At the r²SCAN+rVV10 level, orthorhombic Ac3SbS6 [Cmc21] shows an electrons per atom (filled shells, S 3p) of 4.6 and a band centre from the valence band top (filled shells, S 3p) of -2.05 eV.